compound, space group, system, functional, remark, result
NiCu3, P4/mmm, -, r2SCAN meta-GGA, -, average volume per atom 11.1 Å³/atom
CsY2TlSe4, "P-6m2, no. 187", "+1% uniaxial strain along [0001], other dimensions held", r2SCAN meta-GGA, -, lowest zone-center optical phonon frequency (negative if imaginary) 33.93 1/cm; mean high-frequency relative permittivity 5.892; direction-averaged n(0) 2.427; refractive index difference ne − no -0.070
NpTi2O6, C2/m, -, r2SCAN+U, -, average QTAIM charge of Np 2.63 e; average QTAIM charge of Ti 2.39 e; average QTAIM charge of O -1.23 e
SrPt4ZnSb, "R-3, no. 148", -, r2SCAN meta-GGA, -, DOS at EF 0.21 per eV per atom
FeAsP, "Pmn2_1, no. 31", -, r2SCAN shifted to the HSE06 gap, -, "n (E ∥ a, λ = 589 nm) 4.49; refractive index for 589 nm light polarised parallel to the b-axis 5.35; c-axis refractive index at 589 nm 4.78"
FrGaHP3O10, C2, -, HSE06 hybrid DFT, -, theoretical minimum vertical gap between the valence and conduction bands 6.81 eV; theoretical band-gap energy (incl. SOC) 6.75 eV; theoretical minimum vertical band gap in the presence of SOC 6.80 eV
orthorhombic SiS2, -, Si 2p3/2 XPS peak, HSE06 hybrid DFT, -, binding energy relative to the valence band maximum 100.16 eV
YTi4Co5, "P4/mmm, no. 123", -, r2SCAN meta-GGA, -, C11 242 GPa; C12 80.6 GPa; C13 87.6 GPa; C33 250 GPa; C44 71.4 GPa; C66 81.9 GPa
Cu2P7, "C2/m, no. 12", electrons in the conduction band, HSE06 + spin-orbit coupling, -, "Seebeck coefficient (1e+18 cm⁻³ doping, 300 K) -488 μV K⁻¹; Seebeck coefficient (1e+19 cm⁻³ doping, 300 K) -296 μV K⁻¹; Seebeck coefficient (1e+20 cm⁻³ doping, 300 K) -136 μV K⁻¹; Seebeck coefficient (1e+21 cm⁻³ doping, 300 K) -30 μV K⁻¹"
NaRhP2O7, P21, -, HSE06 hybrid DFT, -, theoretical band gap Eg 3.52 eV
NaHg2O2I, "P6_222, no. 180", hole carriers, HSE06 + spin-orbit coupling, -, "Seebeck coefficient (1e+18 cm⁻³ doping, 900 K) 746 μV K⁻¹; Seebeck coefficient (1e+19 cm⁻³ doping, 900 K) 547 μV K⁻¹; Seebeck coefficient (1e+20 cm⁻³ doping, 900 K) 350 μV K⁻¹; Seebeck coefficient (1e+21 cm⁻³ doping, 900 K) 161 μV K⁻¹"
K3AcU2O9, "P-3m1, no. 164", -, r2SCAN meta-GGA, -, average volume per atom 17.3 Å³/atom
SrRh3, "R-3m, no. 166", -, r2SCAN meta-GGA, -, interband contribution to ε2 at 0.5 eV 145; interband contribution to ε2 at 0.75 eV 67; interband contribution to ε2 at 1 eV 53; interband contribution to ε2 at 1.25 eV 42; interband contribution to ε2 at 1.5 eV 36; interband contribution to ε2 at 2 eV 25
SrMgAl4, "P6/mmm, no. 191", -, r2SCAN meta-GGA, -, electron-phonon resistivity at 300 K 16.1 μΩ cm
CaIr6Ge3Si, "P-6m2, no. 187", -, r2SCAN meta-GGA, -, number of electrons in occupied 3p states per Si atom 2.7; centroid of the occupied Si 3p PDOS (EF = 0) -5.60 eV
Ca2BiPdO6, "P2_1/c, no. 14", -, r2SCAN meta-GGA, -, C44 65.6 GPa; C55 43.8 GPa; C66 74.8 GPa; C15 -1.4 GPa; C25 6.5 GPa; C35 -0.4 GPa
ordered In0.2Ga0.8As, "Cm, no. 8", -, GFN1-xTB (tight binding), -, B0 59 GPa
Rh4Ge3Si, Pm, "As substituting for Ge (site 3 of 3), 1 in 12", HSE06 hybrid DFT, -, substitutional energy -0.15 eV
AgBi2S4, "Fd-3m, no. 227", -, r2SCAN+rVV10, -, interband contribution to ε2 at 3 eV 10; interband contribution to ε2 at 5 eV 11
Ca2ZnAsP, "Cmc2_1, no. 36", -, r2SCAN meta-GGA, -, maximum longitudinal piezoelectric coefficient e33* 1.05 C/m2; largest longitudinal piezoelectric charge coefficient 28.3 pC/N; largest shear piezoelectric strain coefficient 38.2 pC/N; magnitude of dh 8.4 pC/N; maximum longitudinal piezoelectric voltage coefficient g33* 149 mV m/N; largest squared thickness coupling factor 10.4 %
ZnMn2WN4, "I-4, no. 82", temperature: 300, Boltzmann equation in the hybrid HSE06, without scattering by spins, "directionally averaged HSE06 κL at 300 K 33.1 W/(m K); lattice contribution to the thermal conductivity at 300 K, minimized over direction (Boltzmann equation, HSE06 hybrid functional) 31.76 W/(m K); ratio of κL along the most conductive direction to that along the least conductive at 300 K (Boltzmann transport, HSE06) 1.06"
LaGaO3/AgTaO3 on AgTaO3(001), -, -, a dielectric-dependent hybrid + spin-orbit coupling, -, band offset VBM(LaGaO3) − VBM(AgTaO3) -0.632 eV; theoretical band gap Eg of LaGaO3 5.692 eV; theoretical band gap Eg of AgTaO3 3.324 eV
BiRuTe, "P2_1/c, no. 14", -, r2SCAN + spin-orbit coupling, "The undoped crystal's own electrons and holes change the coefficient by 10 μV/K or more up to 10¹⁹ per cm³ at 600 K and up to 10²⁰ at 900 K, and the second set's often at heavier doping and lower temperature too. Those values, of which some even have their sign reversed, hang on the gap, and on giving electrons and holes the same relaxation time. r2SCAN usually makes a gap too narrow. HSE06 gives these bands a gap of 0.76 eV", relaxation-time-normalized electrical conductivity of the undoped crystal along its most conductive axis at 300 K 0.0012 ×10¹⁸ per Ω m s; relaxation-time-normalized electrical conductivity of the undoped crystal along its most conductive axis at 600 K 0.16 ×10¹⁸ per Ω m s; relaxation-time-normalized electrical conductivity of the undoped crystal along its most conductive axis at 900 K 1.2 ×10¹⁸ per Ω m s; second-largest eigenvalue of the σ/τ tensor at zero doping and 300 K 0.0010 ×10¹⁸ per Ω m s; second-largest eigenvalue of the σ/τ tensor at zero doping and 600 K 0.16 ×10¹⁸ per Ω m s; second-largest eigenvalue of the σ/τ tensor at zero doping and 900 K 1.1 ×10¹⁸ per Ω m s
beta-TiCu3, -, (100) surface plane, r2SCAN meta-GGA, -, WF 4.64 eV
BaTe2, "C2/c, no. 15", -, r2SCAN+rVV10, -, E_above_hull 31 meV per atom; cohesive energy Ec 3.81 eV/atom; calculated density 5.38 g/cc; heat of formation with spin-orbit effects included -1.397 eV/atom
Mn2FeGa, "Imm2, no. 44", -, r2SCAN meta-GGA, -, cohesive energy Ec 3.61 eV/atom; calculated density 7.51 g/cc
AlInN2(010) (Pmc2_1) [wurtzite (10-10)]/GaN(10-10) (P6_3mc) stack, -, -, r2SCAN+rVV10 with HSE06 band edges, -, band offset VBM(AlInN2) − VBM(GaN) 0.01 eV; band offset CBM(AlInN2) − CBM(GaN) -0.67 eV
RbNa2AgBr4, "Cmcm, no. 63", -, r2SCAN + spin-orbit coupling, -, hole-band spin splitting 0.00 meV; valence-band spin-splitting constant 0.00 eV Å; conduction-band spin splitting 0.00 meV; conduction-band spin-splitting constant α 0.00 eV Å
ScZn11, "I4_1/amd, no. 141", -, r2SCAN meta-GGA, -, ρλ figure of merit along the worst transport axis 24.9 ×10⁻¹⁶ Ω m²
Rb2Sr2IrO6, "C2/m, no. 12", -, r2SCAN shifted to the HSE06 gap, -, RI (long-wavelength limit) 2.01; clamped-ion dielectric permittivity ε(∞) 4.02; refractive index at a wavelength of 589 nm 2.20; long-wavelength birefringence 0.106; birefringence at a wavelength of 589 nm 0.194; direct absorption onset at α = 1 μm⁻¹ 2.45 eV
Hg2CdI6, C2/c, -, G0W0@r2SCAN (with r2SCAN's spin-orbit coupling added), -, "smallest direct bandgap in single-shot GW (G₀W₀) with spin–orbit effects 2.85 eV; theoretical Eg,dir − Eg (G0W0+SOC) 0.00 eV"
ordered GeTe0.5Se0.5, "Pmc2_1, no. 26", -, HSE06 + spin-orbit coupling, -, thermopower of the undoped material at 600 K assuming DOS-proportional scattering -37 μV K⁻¹; thermopower of the undoped material at 900 K assuming DOS-proportional scattering -51 μV K⁻¹